Formula  Space group  Functional  Result
Sr2PdAuIn4  Amm2  r2SCAN  elastic constant (C11) 83.1 GPa; elastic constant (C12) 52.4 GPa; elastic constant (C13) 24.9 GPa; elastic constant (C22) 102 GPa; elastic constant (C23) 41.5 GPa; elastic constant (C33) 66.0 GPa
C10H8MnN6O4S2  P-1  r2SCAN+rVV10  elastic constant (C24) 0.0 GPa; elastic constant (C25) -1.9 GPa; elastic constant (C26) -4.3 GPa; elastic constant (C34) -4.1 GPa; elastic constant (C35) 4.1 GPa; elastic constant (C36) -5.9 GPa
Y2TaPt4Ga3  P-4m2  r2SCAN  elastic constant (C11) 160 GPa; elastic constant (C12) 140 GPa; elastic constant (C13) 141 GPa; elastic constant (C33) 215 GPa; elastic constant (C44) 41.3 GPa; elastic constant (C66) 66.0 GPa
ZnMnRuO6  P42nm  r2SCAN+U  elastic constant (C11) 241 GPa; elastic constant (C12) 196 GPa; elastic constant (C13) 149 GPa; elastic constant (C33) 388 GPa; elastic constant (C44) 93.0 GPa; elastic constant (C66) 173 GPa
Ca3CoIrO6  C2/c  r2SCAN+U  elastic constant (C46) 6.4 GPa
CaMn2SnO6  R3  r2SCAN+U  elastic constant (C11) 287 GPa; elastic constant (C12) 138 GPa; elastic constant (C13) 87.8 GPa; elastic constant (C33) 184 GPa; elastic constant (C44) 60.8 GPa; elastic constant (C14) 7.9 GPa
Y4Mg5Ag  C2/m  r2SCAN  elastic constant (C11) 68.9 GPa; elastic constant (C12) 39.0 GPa; elastic constant (C13) 30.5 GPa; elastic constant (C22) 91.3 GPa; elastic constant (C23) 14.0 GPa; elastic constant (C33) 90.6 GPa
C8H8O4W  Aea2  r2SCAN+rVV10  elastic constant (C44) 2.7 GPa; elastic constant (C55) 1.9 GPa; elastic constant (C66) 6.4 GPa
C16H12CdN6O4  C2/c  r2SCAN+rVV10  elastic constant (C11) 36.4 GPa; elastic constant (C12) 20.6 GPa; elastic constant (C13) 26.0 GPa; elastic constant (C22) 18.4 GPa; elastic constant (C23) 9.4 GPa; elastic constant (C33) 50.5 GPa
Y6Ir2O  P21/c  r2SCAN  elastic constant (C44) 44.7 GPa; elastic constant (C55) 22.2 GPa; elastic constant (C66) 37.5 GPa; elastic constant (C15) -3.0 GPa; elastic constant (C25) -3.0 GPa; elastic constant (C35) -7.8 GPa
LiPr2(CN2)2F3  C2/c  r2SCAN  elastic constant (C11) 201 GPa; elastic constant (C12) 70.4 GPa; elastic constant (C13) 90.1 GPa; elastic constant (C22) 145 GPa; elastic constant (C23) 79.3 GPa; elastic constant (C33) 149 GPa
L12 ScPd3  -  r2SCAN  elastic constant (C11) 200 GPa; elastic constant (C12) 139 GPa; elastic constant (C44) 88.3 GPa
CaMn2(P2O7)2  P1  r2SCAN+U  elastic constant (C45) -0.5 GPa; elastic constant (C46) 1.4 GPa; elastic constant (C56) 4.2 GPa
Sr(HSeO3)2  P-1  r2SCAN+rVV10  elastic constant (C11) 65.5 GPa; elastic constant (C12) 26.3 GPa; elastic constant (C13) 24.0 GPa; elastic constant (C22) 90.8 GPa; elastic constant (C23) 23.2 GPa; elastic constant (C33) 36.3 GPa
Zn3OF4  Cc  r2SCAN  elastic constant (C44) 30.1 GPa; elastic constant (C55) 28.3 GPa; elastic constant (C66) 29.0 GPa; elastic constant (C15) 17.2 GPa; elastic constant (C25) 17.0 GPa; elastic constant (C35) 8.1 GPa
Sc2CS  R-3m  r2SCAN  elastic constant (C11) 267 GPa; elastic constant (C12) 70.7 GPa; elastic constant (C13) 63.9 GPa; elastic constant (C33) 260 GPa; elastic constant (C44) 98.5 GPa; elastic constant (C14) 8.6 GPa